Computed values

| compound | symmetry | case | theory | remark | result |
|---|---|---|---|---|---|
| stannite-type CdCu2SiTe4 | - | conduction-band electrons | HSE06 + SOC | - | Seebeck coefficient S at T = 900 K and doping concentration 1e+18 cm⁻³ -544 μV/K; Seebeck coefficient S at T = 900 K and doping concentration 1e+19 cm⁻³ -350 μV/K; Seebeck coefficient S at T = 900 K and doping concentration 1e+20 cm⁻³ -170 μV/K; Seebeck coefficient S at T = 900 K and doping concentration 1e+21 cm⁻³ -64 μV/K |
| Br2K4O | I4/mmm | holes | r2SCAN + SOC | - | Seebeck coefficient S at T = 900 K and doping concentration 1e+18 cm⁻³ 796 μV/K; Seebeck coefficient S at T = 900 K and doping concentration 1e+19 cm⁻³ 604 μV/K; Seebeck coefficient S at T = 900 K and doping concentration 1e+20 cm⁻³ 406 μV/K; Seebeck coefficient S at T = 900 K and doping concentration 1e+21 cm⁻³ 205 μV/K |
| MgCdSeS | P3m1 | electrons | r2SCAN + SOC | - | Seebeck coefficient S at T = 900 K and doping concentration 1e+18 cm⁻³ -426 μV/K; Seebeck coefficient S at T = 900 K and doping concentration 1e+19 cm⁻³ -234 μV/K; Seebeck coefficient S at T = 900 K and doping concentration 1e+20 cm⁻³ -86 μV/K |
| pekovite (B2O8Si2Sr) | - | conduction-band electrons | r2SCAN + SOC | - | Seebeck coefficient S at T = 900 K and doping concentration 1e+18 cm⁻³ -554 μV/K; Seebeck coefficient S at T = 900 K and doping concentration 1e+19 cm⁻³ -357 μV/K; Seebeck coefficient S at T = 900 K and doping concentration 1e+20 cm⁻³ -172 μV/K |
| LaS6Sc3 | P2_1/m | holes | r2SCAN + SOC | The undoped crystal's own electrons and holes change the coefficient by 10 μV/K or more up to 10¹⁸ per cm³ at 900 K, and the second set's often at heavier doping and lower temperature too. Those values hang on the gap, and on giving electrons and holes the same relaxation time. r2SCAN usually makes a gap too narrow. HSE06 gives these bands a gap of 1.45 eV | Seebeck coefficient S at T = 900 K and doping concentration 1e+18 cm⁻³ 532 μV/K; Seebeck coefficient S at T = 900 K and doping concentration 1e+19 cm⁻³ 388 μV/K; Seebeck coefficient S at T = 900 K and doping concentration 1e+20 cm⁻³ 198 μV/K; Seebeck coefficient S at T = 900 K and doping concentration 1e+21 cm⁻³ 54 μV/K |
| Ba2Ca2BiAsO | I4mm | holes | r2SCAN + SOC | The undoped crystal's own electrons and holes change the coefficient by 10 μV/K or more up to 10¹⁹ per cm³ at 600 K and up to 10¹⁹ at 900 K, and the second set's often at heavier doping and lower temperature too. Those values hang on the gap, and on giving electrons and holes the same relaxation time. r2SCAN usually makes a gap too narrow. HSE06 gives these bands a gap of 0.39 eV | Seebeck coefficient S at T = 900 K and doping concentration 1e+18 cm⁻³ 11 μV/K; Seebeck coefficient S at T = 900 K and doping concentration 1e+19 cm⁻³ 145 μV/K; Seebeck coefficient S at T = 900 K and doping concentration 1e+20 cm⁻³ 139 μV/K |
| 1T-PtS2 | - | holes | HSE06 + SOC | - | Seebeck coefficient S at T = 900 K and doping concentration 1e+18 cm⁻³ 698 μV/K; Seebeck coefficient S at T = 900 K and doping concentration 1e+19 cm⁻³ 526 μV/K; Seebeck coefficient S at T = 900 K and doping concentration 1e+20 cm⁻³ 329 μV/K; Seebeck coefficient S at T = 900 K and doping concentration 1e+21 cm⁻³ 144 μV/K |
| Au5Cs7O2 | Immm | holes | r2SCAN + SOC | The undoped crystal's own electrons and holes change the coefficient by 10 μV/K or more up to 10¹⁹ per cm³ at 900 K, and the second set's often at heavier doping and lower temperature too. Those values, of which some even have their sign reversed, hang on the gap, and on giving electrons and holes the same relaxation time. r2SCAN usually makes a gap too narrow. HSE06 gives these bands a gap of 1.71 eV | Seebeck coefficient S at T = 900 K and doping concentration 1e+18 cm⁻³ -285 μV/K; Seebeck coefficient S at T = 900 K and doping concentration 1e+19 cm⁻³ 447 μV/K; Seebeck coefficient S at T = 900 K and doping concentration 1e+20 cm⁻³ 296 μV/K; Seebeck coefficient S at T = 900 K and doping concentration 1e+21 cm⁻³ 89 μV/K |
| F9Ga2In | P321 | holes | HSE06 + SOC | The holes are so heavy that they may hop rather than move in bands, which the calculation assumes | Seebeck coefficient S at T = 900 K and doping concentration 1e+18 cm⁻³ 901 μV/K; Seebeck coefficient S at T = 900 K and doping concentration 1e+19 cm⁻³ 703 μV/K; Seebeck coefficient S at T = 900 K and doping concentration 1e+20 cm⁻³ 505 μV/K; Seebeck coefficient S at T = 900 K and doping concentration 1e+21 cm⁻³ 308 μV/K |
| LaP2 | Cc | holes | r2SCAN + SOC | The undoped crystal's own electrons and holes change the coefficient by 10 μV/K or more up to 10¹⁸ per cm³ at 600 K and up to 10¹⁹ at 900 K, and the second set's often at heavier doping and lower temperature too. Those values, of which some even have their sign reversed, hang on the gap, and on giving electrons and holes the same relaxation time. r2SCAN usually makes a gap too narrow. HSE06 gives these bands a gap of 1.02 eV | Seebeck coefficient S at T = 900 K and doping concentration 1e+18 cm⁻³ -266 μV/K; Seebeck coefficient S at T = 900 K and doping concentration 1e+19 cm⁻³ 344 μV/K; Seebeck coefficient S at T = 900 K and doping concentration 1e+20 cm⁻³ 289 μV/K; Seebeck coefficient S at T = 900 K and doping concentration 1e+21 cm⁻³ 128 μV/K |
| AgSSrTe2Y | Cmcm | conduction-band electrons | HSE06 + SOC | - | Seebeck coefficient S at T = 900 K and doping concentration 1e+18 cm⁻³ -565 μV/K; Seebeck coefficient S at T = 900 K and doping concentration 1e+19 cm⁻³ -369 μV/K; Seebeck coefficient S at T = 900 K and doping concentration 1e+20 cm⁻³ -186 μV/K; Seebeck coefficient S at T = 900 K and doping concentration 1e+21 cm⁻³ -65 μV/K |
| Mg2NbO6Sc | R3 | holes | HSE06 + SOC | - | Seebeck coefficient S at T = 900 K and doping concentration 1e+18 cm⁻³ 850 μV/K; Seebeck coefficient S at T = 900 K and doping concentration 1e+19 cm⁻³ 652 μV/K; Seebeck coefficient S at T = 900 K and doping concentration 1e+20 cm⁻³ 454 μV/K; Seebeck coefficient S at T = 900 K and doping concentration 1e+21 cm⁻³ 260 μV/K |
| In2Se3 | Imm2 | holes | HSE06 + SOC | - | Seebeck coefficient S at T = 900 K and doping concentration 1e+18 cm⁻³ 666 μV/K; Seebeck coefficient S at T = 900 K and doping concentration 1e+19 cm⁻³ 478 μV/K; Seebeck coefficient S at T = 900 K and doping concentration 1e+20 cm⁻³ 281 μV/K; Seebeck coefficient S at T = 900 K and doping concentration 1e+21 cm⁻³ 95 μV/K |
| Mg3Se2Te | Cc | conduction-band electrons | HSE06 + SOC | - | Seebeck coefficient S at T = 900 K and doping concentration 1e+18 cm⁻³ -440 μV/K; Seebeck coefficient S at T = 900 K and doping concentration 1e+19 cm⁻³ -250 μV/K; Seebeck coefficient S at T = 900 K and doping concentration 1e+20 cm⁻³ -119 μV/K |
| BF4Li | P3_121 | conduction-band electrons | HSE06 + SOC | - | Seebeck coefficient S at T = 900 K and doping concentration 1e+18 cm⁻³ -592 μV/K; Seebeck coefficient S at T = 900 K and doping concentration 1e+19 cm⁻³ -395 μV/K; Seebeck coefficient S at T = 900 K and doping concentration 1e+20 cm⁻³ -205 μV/K; Seebeck coefficient S at T = 900 K and doping concentration 1e+21 cm⁻³ -62 μV/K |
| CoP3Si3 | P2_1 | holes | r2SCAN + SOC | The undoped crystal's own electrons and holes change the coefficient by 10 μV/K or more up to 10¹⁸ per cm³ at 900 K, and the second set's often at heavier doping and lower temperature too. Those values hang on the gap, and on giving electrons and holes the same relaxation time. r2SCAN usually makes a gap too narrow | Seebeck coefficient S at T = 900 K and doping concentration 1e+18 cm⁻³ 745 μV/K; Seebeck coefficient S at T = 900 K and doping concentration 1e+19 cm⁻³ 577 μV/K; Seebeck coefficient S at T = 900 K and doping concentration 1e+20 cm⁻³ 379 μV/K; Seebeck coefficient S at T = 900 K and doping concentration 1e+21 cm⁻³ 183 μV/K |